Calculated properties

orthorhombic Nb12InSb3 (Pmmm, no. 47)
functional: r²SCAN+SOC
N(E) within ~0.4 eV of EF: 0.922 states/eV per atom

Ti4CuSi4 (C2/m)
functional: r2SCAN meta-GGA
Vzz at the Cu nucleus: -2.76 ×10²¹ V/m²
EFG asymmetry parameter η at the Cu site: 0.06
Cu quadrupolar coupling constant CQ (absolute value): 14.7 MHz
highest Cu NQR frequency: 7.35 MHz

orthorhombic RuS2 (Pnnm, no. 58), at 600 kelvin
functional: r2SCAN meta-GGA
κ_lat (a axis): 14 W m⁻¹ K⁻¹
phonon thermal conductivity along b: 15 W m⁻¹ K⁻¹
LTC along the c-axis: 20 W m⁻¹ K⁻¹

orthorhombic YRhZn2 (Cmcm, no. 63)
functional: r2SCAN meta-GGA
optical absorption per unit volume of a small spherical particle in water between 400 and 700 nm: 19 μm²/μm³
optical absorption per unit volume of a small spherical particle in water between 700 and 1350 nm: 4.4 μm²/μm³

rhombohedral Li2CaAl2Ge2 (R-3m, no. 166)
functional: r2SCAN meta-GGA
bare Drude plasma energy: 2.22 eV
minimum unscreened ħω_p over polarizations: 1.82 eV
position of the lowest plasmon resonance: 14.17 eV
onset of interband transitions: 0.81 eV
absorptance averaged over the solar spectrum in the opaque limit: 53 %
T_lum (film thickness 10 nm): 16 %

cubic AlTi7N8 (Fm-3m, no. 225), dilute-limit Ni incorporation
functional: r2SCAN meta-GGA
remark: it replaces Al
dissolution enthalpy under solute-saturated conditions: 0.41 eV
ΔV: 1.4 Å³ per solute atom
impurity moment μ_imp: 1.5 μ_B

tetragonal ScAgSn2 (P4/mmm, no. 123)
functional: r2SCAN meta-GGA
crystallographic density Dx: 7.50 g/cm³
energy above the convex hull of competing phases: 55 meV per atom
E_coh: 3.67 eV per atom
density of states at the Fermi level: 0.44 per eV per atom

Fe3Ir2 (C2/m)
functional: HSE06 hybrid DFT
computed bandgap energy: 0.00 eV

tetragonal Ni3Pt2 (I4/mmm, no. 139)
functional: r2SCAN meta-GGA
size of the spin moment per nickel atom with spin-orbit interaction included: 0.82 μ_B
size of the spin moment per platinum atom with spin-orbit interaction included: 0.21 μ_B
total ms (with SOC): 2.66 μB per formula unit

Hf2Ir2Co2InGa (P-4m2)
functional: r2SCAN meta-GGA
average volume per atom: 15.5 Å³ per atom

rhombohedral Pb2EuI6 (R-3m, no. 166)
functional: r²SCAN+rVV10
enthalpy of formation: -1.10 eV per atom

InAl3P4 (P-43m)
functional: HSE06 hybrid DFT
computed minimum vertical gap between the valence and conduction bands: 2.40 eV
crystallographic density Dx: 3.06 g/cm³
energy above the convex hull of competing phases: 13 meV per atom

monoclinic MgGeO3 (11-1)/rhombohedral YOF (0001) junction
functional: r²SCAN+rVV10
work of separation: 0.92 J/m²
shortest distance across the interface: 1.99 Å
interfacial dipole energy: 0.20 eV

W2CoB2 (Immm)
functional: r2SCAN meta-GGA
absorptive part of the interband relative permittivity at 0.5 eV: 46
absorptive part of the interband relative permittivity at 0.75 eV: 45
absorptive part of the interband relative permittivity at 1 eV: 37
absorptive part of the interband relative permittivity at 1.25 eV: 31
absorptive part of the interband relative permittivity at 1.5 eV: 25
absorptive part of the interband relative permittivity at 2 eV: 25

triclinic Na2V(SO4)F3 (P-1, no. 2)
functional: r²SCAN+U
Weiss temperature: -19 K

monoclinic Fr4Pa3Si4O17 (C2/m, no. 12)
functional: r2SCAN meta-GGA
N(EF): 0.38 per eV per atom